Substitutional gallium on the silicon site (GaSi) (site 1 of 9) in ordered Sn₀.₀₆₂₅Ge₀.₃₇₅Si₀.₅₆₂₅ (No. 6) (1 in 18) was studied in SevenNet-0 (machine-learned potential), where its ΔE_sub equals 0.07 eV.